DFT results

orthorhombic Ba8AgAu2N (Cmmm)
functional: r²SCAN
volume-normalized absorption cross section of a small nanosphere in water (400–700 nm): 47 μm²/μm³
volume-normalized absorption cross section of a small nanosphere in water (700–1350 nm): 9.8 μm²/μm³

monoclinic La2RhAgGa (P2_1/m)
functional: r²SCAN
volume-normalized absorption cross section of a small nanosphere in water (400–700 nm): 19 μm²/μm³
volume-normalized absorption cross section of a small nanosphere in water (700–1350 nm): 5.7 μm²/μm³

rhombohedral La2NiTe (R-3m)
functional: r²SCAN+rVV10
volume-normalized absorption cross section of a small nanosphere in water (400–700 nm): 13 μm²/μm³
volume-normalized absorption cross section of a small nanosphere in water (700–1350 nm): 11 μm²/μm³

Sm2InGe2 (P4/mbm)
functional: r²SCAN
volume-normalized absorption cross section of a small nanosphere in water (400–700 nm): 12 μm²/μm³
volume-normalized absorption cross section of a small nanosphere in water (700–1350 nm): 4.3 μm²/μm³

tetragonal La2MgP2 (P4/mbm)
functional: r²SCAN
volume-normalized absorption cross section of a small nanosphere in water (400–700 nm): 13 μm²/μm³
volume-normalized absorption cross section of a small nanosphere in water (700–1350 nm): 2.7 μm²/μm³

hexagonal La5Si3P (P6_3/mcm)
functional: r²SCAN
volume-normalized absorption cross section of a small nanosphere in water (400–700 nm): 14 μm²/μm³
volume-normalized absorption cross section of a small nanosphere in water (700–1350 nm): 5.8 μm²/μm³

orthorhombic Sc3ZrSi8 (Pmm2)
functional: r²SCAN
volume-normalized absorption cross section of a small nanosphere in water (400–700 nm): 13 μm²/μm³
volume-normalized absorption cross section of a small nanosphere in water (700–1350 nm): 5.2 μm²/μm³

orthorhombic YIr3Si2 (Imma)
functional: r²SCAN
volume-normalized absorption cross section of a small nanosphere in water (400–700 nm): 13 μm²/μm³
volume-normalized absorption cross section of a small nanosphere in water (700–1350 nm): 5.5 μm²/μm³

orthorhombic La2PdGa3 (Fmmm)
functional: r²SCAN
volume-normalized absorption cross section of a small nanosphere in water (400–700 nm): 20 μm²/μm³
volume-normalized absorption cross section of a small nanosphere in water (700–1350 nm): 7.7 μm²/μm³

SrLaPd2 (P21/m)
functional: r²SCAN
volume-normalized absorption cross section of a small nanosphere in water (400–700 nm): 19 μm²/μm³
volume-normalized absorption cross section of a small nanosphere in water (700–1350 nm): 7.5 μm²/μm³

monoclinic YCuSi2 (P2_1/m)
functional: r²SCAN
volume-normalized absorption cross section of a small nanosphere in water (400–700 nm): 13 μm²/μm³
volume-normalized absorption cross section of a small nanosphere in water (700–1350 nm): 4.3 μm²/μm³

tetragonal Th2AlH4 (I4/mcm)
functional: r²SCAN
volume-normalized absorption cross section of a small nanosphere in water (400–700 nm): 20 μm²/μm³
volume-normalized absorption cross section of a small nanosphere in water (700–1350 nm): 4.8 μm²/μm³

tetragonal CaPd14Bi (P4/mmm)
functional: r²SCAN
volume-normalized absorption cross section of a small nanosphere in water (400–700 nm): 19 μm²/μm³
volume-normalized absorption cross section of a small nanosphere in water (700–1350 nm): 3.9 μm²/μm³

LaPdAuSi2 (I-4m2)
functional: r²SCAN
volume-normalized absorption cross section of a small nanosphere in water (400–700 nm): 19 μm²/μm³
volume-normalized absorption cross section of a small nanosphere in water (700–1350 nm): 7.6 μm²/μm³

V2NiRh (I4/mmm)
functional: r²SCAN
volume-normalized absorption cross section of a small nanosphere in water (400–700 nm): 9.1 μm²/μm³
volume-normalized absorption cross section of a small nanosphere in water (700–1350 nm): 3.1 μm²/μm³

MgZrAu (P-62m)
functional: r²SCAN
volume-normalized absorption cross section of a small nanosphere in water (400–700 nm): 18 μm²/μm³
volume-normalized absorption cross section of a small nanosphere in water (700–1350 nm): 4.9 μm²/μm³